Calculated properties

- YPd2O4 (I4_1/a): r2SCAN meta-GGA mean Y Bader volume 11.8 Å3, mean Pd Bader volume 13.4 Å3, mean O Bader volume 11.0 Å3
- Ti6PdGaN2 (Fm-3m): r2SCAN meta-GGA ε′(633 nm) 4.4, Im(ε) at 633 nm 28
- CaPbGeO4 (Pnma): HSE06 hybrid DFT theoretical direct gap Eg^dir 4.29 eV
- BeCdSn2P4 (I-4): PET-OMAD-S (machine-learned potential) bulk elastic modulus 69 GPa
- LaY2Si4 (Immm): r2SCAN meta-GGA ε′(633 nm) -0.77, Im(ε) at 633 nm 17
- DyZn3P3 (P6_3/mmc): r2SCAN meta-GGA electron band mass 0.50 m0
- Sc3MgRu4 (Im-3m): r2SCAN meta-GGA formation enthalpy -0.4 eV atom⁻¹
- Ni(111) on Si3N4(0001) (β-silicon nitride structure): r2SCAN+rVV10 (remark: this method failed its lab check) separation work 2.58 J m-2, work of adhesion (limited to the metal's work of cohesion) 2.58 J m-2, Young–Dupré contact angle 88 degrees
- La6CoPtIn2 (P-1): r2SCAN meta-GGA resistivity–mean free path product along the worst axis 46.0 ×10⁻¹⁶ Ω m²
- TiTa3(PO4)6 (P1): HSE06 hybrid DFT clamped-ion dielectric permittivity ε(∞) 2.94, refr. index 1.71, birefringence δ 0.028, electronic zero-frequency reflectivity R(0) 0.069, electronic contribution to the polarizability 45.4 Å³ per formula unit
- anatase TiO2, yttrium–vacancy pair moving on the titanium sublattice, charge state -5: HSE06 hybrid DFT (remark: The guest and the vacancy have formal charges of one sign, so they may repel, and be kept together only by the definition; this method missed its lab check) ΔEm ([0 1 0] direction) 2.30 eV
- KLi2VO4 (I-42m): r2SCAN meta-GGA distance between the nearest vanadium and oxygen atoms 1.72 Å, distance between the nearest lithium and oxygen atoms 2.08 Å, distance between the nearest potassium and oxygen atoms 2.58 Å
- Ag2UO4 (Cmmm): r2SCAN meta-GGA (remark: doubtful) hole conductivity effective mass (directional harmonic mean) 1.529 m0
- MgCu3Si2 (Immm): r2SCAN meta-GGA distance between the nearest copper and silicon atoms 2.31 Å, distance between the nearest magnesium and copper atoms 2.62 Å
- interface between Ni(001) and ZrO2(110) (polar orthorhombic hafnia structure): r2SCAN+rVV10 (remark: this method failed a lab check: a work of adhesion's change between two substrates) separation work 2.07 J m-2, work of adhesion (limited to the metal's work of cohesion) 2.07 J m-2, Young–Dupré contact angle 107 degrees [experiment: Ni on ZrO2: work of adhesion = 0.9 J/m² (liquid metal)]
- NiSn (P63/mmc): PET-OMat-S (machine-learned potential) (remark: without LO-TO splitting) maximum zone-center phonon frequency (no LO-TO splitting) 251 cm-1
- FeRh7 (Fm-3m): r2SCAN meta-GGA formation enthalpy -0.1 eV atom⁻¹
- LaInGe (Cmcm): r2SCAN meta-GGA number of 5d electrons per lanthanum atom in filled states 2.1, occupied La 5d band center relative to the Fermi level -2.17 eV, number of 4f electrons per lanthanum atom in filled states 0.2, occupied La 4f band center relative to the Fermi level -1.36 eV, number of 5s electrons per indium atom in filled states 1.1, occupied In 5s band center relative to the Fermi level -5.52 eV
- MoSeTe on PdSe2: r2SCAN+rVV10 with HSE06 band edges (remark: this method failed a lab check: barrier for holes) valence band offset (PdSe2 relative to MoSeTe) -0.862 eV
- Sc2Pd2Pb (P4/mbm), (110) biaxial strain, ε = -3%: r2SCAN-L theoretical VBM–CBM gap 0.0 eV
- Fe3Rh4Ge (P4/mmm): r2SCAN meta-GGA resistivity–mean free path product along the worst axis 34.7 ×10⁻¹⁶ Ω m², spin polarization P of the electric current -26 %
- TaWO5 (C2/c), (11-1) surface plane, terminated by half a layer of W, with O beneath: r2SCAN+U magnetization integrated within the sphere around each topmost W atom 0.71 μB
- beta-NaFeO2-type MgSiN2: GW (G₀W₀@r2SCAN) theoretical largest eigenvalue gap in the neighborhood of the Fermi level 5.985 eV, theoretical ε(lowest unoccupied) − ε(highest occupied) 5.985 eV [experiment: band gap = 5.6 eV (X-ray emission and absorption)]
- GaF3 (Pnma): r2SCAN meta-GGA electron band mass 0.51 m0